Calculated properties

Within DFT (r2SCAN), Sc4In2N3 (P-3m1) is found to have a unit-cell volume (Z = 1) of 137.3 Å³ and a volume per atom of 15.26 Å³.
Within r²SCAN+rVV10, AgBr2SSb (Cmcm, orthorhombic) is found to have a cell volume (Z = 4) of 510.4 Å³.
SnTe (Pnma) was studied in rVV10, where its unit cell volume equals 272.8 Å³ and its number of atoms in the cell equals 8.
YZn5 (F-43m, cubic) was studied in optPBE-vdW, where its volume of the unit cell (24 atoms) equals 431.3 Å³.
Within PET-OMAD-S (machine-learned potential), Be4S3Se (P-43m, cubic) is found to have a unit cell volume of 118.6 Å³ and a number of formula units Z of 1.
BiBr8NaSn2 (P2/m, monoclinic) was studied in r²SCAN+rVV10, where its unit cell volume equals 403.4 Å³ and its number of atoms in the cell equals 12.
Within PET-MAD-S 1.6+D3(BJ) (machine-learned potential), Mg4S4SeTeZn2 (Cm, monoclinic) is found to have a unit cell volume (24 atoms) of 559.8 Å³.
Rh3Ta (R-3m, rhombohedral) was studied in PET-OMat-S (machine-learned potential), where its cell volume V (hexagonal axes) equals 177.0 Å³ and its number of atoms in the cell equals 12.
Li2MgSe3SnTe (Cm, monoclinic) was studied in hybrid DFT (HSE06), where its conventional cell volume (Z = 2) equals 434.7 Å³.
Within SevenNet-0 (machine-learned potential), Cd4SeTe3 (P-43m, cubic) is found to have a unit cell volume of 277.9 Å³ and a number of formula units Z of 1.
calcium carbonate (CaCO3) (R32, rhombohedral) was studied in MS-PBEl, where its cell volume (hexagonal axes) equals 196.6 Å³, its number of atoms in the cell equals 15 and its volume per atom equals 13.10 Å³.
Ba2CdO3 (Pnma) was studied in BLYP, where its unit cell volume (24 atoms) equals 467.2 Å³ and its volume per atom equals 19.46 Å³.
barium stannate (BaSnO3) (P21/m, monoclinic) was studied in PET-OMAD-S (machine-learned potential), where its cell volume equals 209.2 Å³ and its number of formula units Z equals 2.
MgHfPd2 (Fm-3m) was studied in PET-OMAD-S (machine-learned potential), where its volume of the unit cell (Z = 4) equals 267.1 Å³.
AuCuGa2Ta8 (P422, tetragonal) was studied in DFT-PBEsol, where its volume of the unit cell (12 atoms) equals 199.8 Å³.
Within r²SCAN+U, GeO2Ti (Pmma, orthorhombic) is found to have a unit cell volume (24 atoms) of 337.2 Å³.